Simulation summary

compound & symmetry & case & method & result \\
\hline
MgLa$_2$Pt$_2$Al$_3$ & Cm & (010) facet, 8.7 Å thick layer & HSE06 & WF 3.8 eV \\
PtCr$_2$Se$_6$ & P$\bar{3}$1m & - & r2SCAN+rVV10 & magnetic moment per atom 0.5 μB/atom \\
K$_5$Li$_2$EuF$_{10}$ & Pnma & - & r²SCAN & theoretical E$_g$ 1.0 eV \\
B3 BeTe(110)/cubic MnS(100) interface & - & - & r2SCAN+rVV10 with HSE06 band edges & valence band offset E$_v$(film) − E$_v$(substrate) 0.320 eV; conduction band offset E$_c$(film) − E$_c$(substrate) -0.116 eV \\